Simulation summary

Compound, Symmetry, System, Functional, Result, measured
La3YSc4O12, Pm, electrons, r2SCAN + spin-orbit coupling, Seebeck coefficient at 600 K (doping 1e+18 per cm³) -673 μV/K; Seebeck coefficient at 600 K (doping 1e+19 per cm³) -475 μV/K; Seebeck coefficient at 600 K (doping 1e+20 per cm³) -282 μV/K; Seebeck coefficient at 600 K (doping 1e+21 per cm³) -118 μV/K, -
YInTe2, C2/m, -, r2SCAN+rVV10, bulk modulus 28 GPa, -
trigonal Ti5MoC3N3, "P3m1, No. 156", -, HISS, calculated band gap 0.00 eV, -
L12 Ni3Al, -, -, derived from the RPA on the volume (on r2SCAN's orbitals), density by the RPA 7.42 g/cm³, density = 7.5 g/cm³